r²SCAN+SOC run on orthorhombic HfPtSi in Pnma, orthorhombic (remark: The undoped crystal's own electrons and holes change the coefficient by 10 μV/K or more up to 10²⁰ per cm³ at 300 K, up to 10²¹ at 600 K and up to 10²¹ at 900 K, and the second set's often at heavier doping and lower temperature too. Those values, of which some even have their sign reversed, hang on the overlap, and on giving electrons and holes the same relaxation time. HSE06 gives these bands no gap) finished: σ_cc/τ at zero doping and T = 300 K = 11 ×10¹⁸ per Ω m s, σ_cc/τ at zero doping and T = 600 K = 19 ×10¹⁸ per Ω m s, σ_cc/τ at zero doping and T = 900 K = 26 ×10¹⁸ per Ω m s
r²SCAN+SOC run on monoclinic CaSc2Se4 in P2/m, monoclinic (remark: The undoped crystal's own electrons and holes change the coefficient by 10 μV/K or more up to 10¹⁸ per cm³ at 900 K, and the second set's often at heavier doping and lower temperature too. Those values hang on the gap, and on giving electrons and holes the same relaxation time. r2SCAN usually makes a gap too narrow. HSE06 gives these bands a gap of 1.42 eV) finished: undoped electrical conductivity over relaxation time at 600 K = 0.00057 ×10¹⁸ per Ω m s, undoped electrical conductivity over relaxation time at 900 K = 0.022 ×10¹⁸ per Ω m s
r²SCAN+SOC run on monoclinic CaSnS2 in P21/m, monoclinic (remark: The undoped crystal's own electrons and holes change the coefficient by 10 μV/K or more up to 10¹⁸ per cm³ at 900 K, and the second set's often at heavier doping and lower temperature too. Those values hang on the gap, and on giving electrons and holes the same relaxation time. r2SCAN usually makes a gap too narrow. HSE06 gives these bands a gap of 0.81 eV) finished: undoped electrical conductivity over relaxation time at 300 K = 1e-05 ×10¹⁸ per Ω m s, undoped electrical conductivity over relaxation time at 600 K = 0.0096 ×10¹⁸ per Ω m s, undoped electrical conductivity over relaxation time at 900 K = 0.11 ×10¹⁸ per Ω m s
r²SCAN+SOC run on tetragonal In2GeSe in I-42d, tetragonal (remark: The undoped crystal's own electrons and holes change the coefficient by 10 μV/K or more up to 10¹⁸ per cm³ at 300 K, up to 10¹⁹ at 600 K and up to 10²⁰ at 900 K, and the second set's often at heavier doping and lower temperature too. Those values, of which some even have their sign reversed, hang on the gap, and on giving electrons and holes the same relaxation time. r2SCAN usually makes a gap too narrow. HSE06 gives these bands a gap of 0.43 eV) finished: undoped electrical conductivity over relaxation time at 300 K = 0.070 ×10¹⁸ per Ω m s, undoped electrical conductivity over relaxation time at 600 K = 0.64 ×10¹⁸ per Ω m s, undoped electrical conductivity over relaxation time at 900 K = 1.6 ×10¹⁸ per Ω m s